DFT results

Crystal & Symmetry & Method & Nearest neighbours (Ga–Ga) [Å] & Nearest neighbours (Er–Ga) [Å] \\
\hline
ErGa & Cmcm & r2SCAN meta-GGA & 2.58 & 3.01 \\